Simulation summary

Compound, Space group, Theory, Result
Hf₇TiO₁₆, P1, HSE06, M_tot 0.00 μB per formula unit
Hf₂CrGe₂, P4/mbm, r2SCAN, net moment per formula unit 0.00 μB
TaCo₄Ge₄, P2₁, r2SCAN, magnetic moment 0.02 μB per formula unit
CrSbTe4, C2/m, r2SCAN+rVV10, net magnetisation per formula unit 0.00 μ_B